Calculated properties

CsCuZrSe3 (Cmcm)
functional: r²SCAN
volume of the conventional unit cell (Z = 4): 649.7 Å³
volume per atom: 27.07 Å³

HfTi₃V₂Si₄Ge₂ (Pmm2)
functional: GGA-PBEsol
cell volume: 174.1 Å³
number of atoms in the cell: 12

Li₂BaBiP (I4mm)
functional: GGA-PBEsol
cell volume V (Z = 2): 235.4 Å³

Au₂SnGeBr₆ (R3̄)
functional: MACE-MPA-0+D3(BJ) (machine-learned potential)
unit-cell volume (hexagonal axes): 920.0 Å³
number of atoms in the cell: 30

Ga5AlPAs5 (Pm)
functional: GGA-PBE
unit-cell volume (12 atoms): 278.7 Å³
volume per atom: 23.22 Å³

Al₂B₆N₅P₃ (P3m1)
functional: HSE
cell volume V: 147.4 Å³
number of formula units Z: 1

Mg₂CdSe₃ (Cc)
functional: r²SCAN
conventional cell volume (Z = 4): 650.1 Å³

MgTi₄N₅ (C2/m)
functional: r²SCAN
unit cell volume (20 atoms): 190.2 Å³

BaSrTaNbO₆ (F4̄3m)
functional: r²SCAN
conventional cell volume: 538.6 Å³
number of formula units Z: 4
volume per atom: 13.47 Å³

Fe₂Rh₂Pt₅ (Fmmm)
functional: r²SCAN
unit cell volume: 520.5 Å³
number of formula units Z: 4

LaTi₂Rh₂ (I4/mmm)
functional: r²SCAN
conventional cell volume (10 atoms): 199.3 Å³

Rb₂KGe₃Cl₉ (P3c1)
functional: r2SCAN+rVV10
unit cell volume (Z = 2): 877.8 Å³